First-principles data

Q: What does DFT (r2SCAN) give for RhAuAg4 (space group Pmmm)?
A: The magnetic moment is 0.1 μB per atom.